1. LaMg4Cu (P-62m): r2SCAN interband ε2 (0.5 eV) 77, interband ε2 (0.75 eV) 57, interband ε2 (1 eV) 38, interband ε2 (1.25 eV) 31, interband ε2 (1.5 eV) 27, interband ε2 (2 eV) 16
2. LaPd4Pt2 (I4/mmm): r2SCAN interband ε2 (3 eV) 13, interband ε2 (5 eV) 7.7